DFT results

| Compound | Symmetry | Case | Theory | Result |
|---|---|---|---|---|
| BaZn13 | Fm-3c, cubic | - | r2SCAN | G 58.6 GPa; Young's modulus of elasticity 142 GPa; Poisson's coefficient ν 0.21; density ρ 7.24 g/cc; bulk modulus B 82.1 GPa; universal anisotropy factor AU 0.07 |
| LiCu2MnCl6 | C2/c, monoclinic | - | r²SCAN+U | Cu 3d partial density of states at the Fermi level per eV per Cu atom 0.65; Mn 3d partial density of states at the Fermi level per eV per Mn atom 0.023; Cl 3p partial density of states at the Fermi level per eV per Cl atom 0.093 |
| PdSeO3 | P21/m | electrons | HSE06 with spin–orbit coupling | Seebeck coefficient at 900 K and a carrier concentration of 1e+18 cm⁻³ -766 μV K⁻¹; Seebeck coefficient at 900 K and a carrier concentration of 1e+19 cm⁻³ -568 μV K⁻¹; Seebeck coefficient at 900 K and a carrier concentration of 1e+20 cm⁻³ -372 μV K⁻¹; Seebeck coefficient at 900 K and a carrier concentration of 1e+21 cm⁻³ -191 μV K⁻¹ |
| ordered TlIn0.5Ga0.5Te2 | I-42m, tetragonal | - | r²SCAN+rVV10 | ΔEf -0.5 eV per atom |
| Zr2Fe | Cmcm | - | LDA | total magnetic moment per atom 0.0 Bohr magnetons per atom |
| C28H18Br4CuF2N2O2 | C2, monoclinic | - | r²SCAN+rVV10 | electron occupation of the 2p subshell per fluorine atom 5.3; mean energy of the filled fluorine 2p states measured from the valence band edge -6.25 eV |
| ordered Hf0.8Ti0.2N | I4/m, tetragonal | - | r2SCAN | absolute value of the nuclear quadrupole coupling constant of titanium 7.80 MHz; highest nuclear quadrupole resonance frequency of titanium 1.67 MHz |
| SrZnTeO5 | C2/c | - | r2SCAN | lowest zone-center optical phonon frequency (negative if imaginary) 52.79 cm^-1 |
| NbCoAl | Pnma, orthorhombic | (010) face, 3.9 Å slab | MS0 | work function Φ 4.6 eV |
| BaLa2Cr2O7 | I4/mmm, tetragonal | - | r²SCAN+U | B/G 1.73; longitudinal acoustic velocity 6.62 km s⁻¹; shear sound velocity 3.78 km s⁻¹; average sound speed v_avg 4.20 km s⁻¹; ΘD 531 K; glass limit of κ_lat 1.4 W/(m·K) |
| In4GaBi | P4/mmm, tetragonal | - | r2SCAN | reflectivity (450 nm) 85 %; reflectivity (550 nm) 85 %; reflectivity (633 nm) 85 %; reflectivity (650 nm) 86 % |
| CaAgSeF | P4/nmm, tetragonal | - | r2SCAN | static dielectric constant κ 19 |